| compound | symmetry | method | result |
|---|---|---|---|
| orthorhombic Au2Ag4InSn3 | Amm2, orthorhombic | r2SCAN | unit cell volume 423.7 Å³; number of atoms in the cell 20 |
| orthorhombic CsCrZrF7 | Amm2, orthorhombic | r2SCAN+U | conventional cell volume (Z = 2) 324.2 Å³; volume per atom 16.21 Å³ |